| Compound | Symmetry | Functional | Remark | Result |
|---|---|---|---|---|
| Cu₂KH₃P₂O₈F₂ | C2/m | r²SCAN+U | the magnetic order is undecided | net moment per formula unit 0.00 μB |
| Pt₅Ge₂ | C2/c | r2SCAN | - | magnetic moment per formula unit 0.00 μB |
| Al₂ZnS₄ | P2₁ | r²SCANh | - | total spin moment 0.00 μB per formula unit |
| NaGeS | P3̄m1 | r²SCAN+rVV10 | - | net moment 0.00 μB/formula unit |
| FeLi₃N₂ | Ibam | r2SCAN | - | net moment per formula unit 1.00 μB |
| WIr₂O₇ | P2₁ | r²SCAN+rVV10 | the magnetic order is undecided | total spin moment 0.14 μB per formula unit |
| Bi₃LuO₆ | C222 | r²SCAN+U | - | magnetic moment 0.00 μB per formula unit |
| ZrCuLiS₃ | Cmcm | r2SCAN | - | magnetic moment per formula unit 0.00 μB |
| IrRh₂Ni | Pmmm | r2SCAN | - | magnetic moment 0.00 μB/formula unit |
| VLu₆Sb₂ | P6̄ | r2SCAN | - | magnetic moment 3.36 μB per formula unit |
| CaZnHf2N4 | P3m1 | r2SCAN | - | total magnetic moment per formula unit 0.00 μB |
| Heusler AlHfNi₂ | Fm3̄m | rev-vdW-DF2 | - | net moment 0.00 μB/formula unit |
| LiCuMgTe2 | P3m1 | r²SCAN+rVV10 | - | magnetic moment 0.00 μB/formula unit |
| Pd₂PrH₂ | P6/mmm | r2SCAN | 4f moments left out | total magnetic moment per formula unit 0.00 μB |
| C15 W₂Hf | Fd3̄m | r2SCAN | - | magnetic moment per formula unit 0.00 μB |
| TaLu₃O₇ | Pnma | r²SCANh | - | magnetic moment 0.00 μB per formula unit |